Computed values

Within r²SCAN+rVV10, AgGa4P3Se2 in R-3m, No. 166 is found to have an E_f of -0.2 eV per atom. Within r²SCAN+rVV10, MgSbTe in P3m1, No. 156 is found to have an E_f of -0.7 eV per atom. perovskite EuO3Sc was studied in r2SCAN meta-GGA, where its E_f equals -3.5 eV per atom. Within HSE06 hybrid DFT, In2SnTe in I-42d, No. 122 (remark: doubtful: it includes the strain energy of another functional's geometry) is found to have an E_f of -0.2 eV per atom. Within HSE06 hybrid DFT, AlAu4ZnZr2 in P-3m1, No. 164 is found to have an E_f of -0.5 eV per atom. Within MACE-MPA-0 (machine-learned potential), In5LaSr4 in P4/mmm, No. 123 is found to have an E_f of -0.5 eV per atom. ScIn2N3 in Imm2 was studied in r2SCAN meta-GGA, where its E_f equals -0.7 eV per atom. In6N5P in P31m, No. 157 was studied in r2SCAN meta-GGA, where its E_f equals -0.1 eV per atom. Within r2SCAN meta-GGA, CoInY in C2/m, No. 12 is found to have an E_f of -0.3 eV per atom. Y2ScRh5B2 in P4/mbm was studied in r2SCAN meta-GGA, where its E_f equals -0.9 eV per atom. Within r2SCAN meta-GGA, Au4MgSc3 in R-3m, No. 166 is found to have an E_f of -0.8 eV per atom. GeNi2Pt3 in Cmmm, No. 65 was studied in r2SCAN meta-GGA, where its E_f equals -0.2 eV per atom.